Computed values

C12H10Cl2N2O4Pd (#2) | r2SCAN+rVV10 shifted to the HSE06 gap | refractive index at 589 nm (at 20° from a): 1.66 | refractive index at 589 nm (at 37° from b): 1.97 | refractive index at 589 nm (at 27° from c): 2.10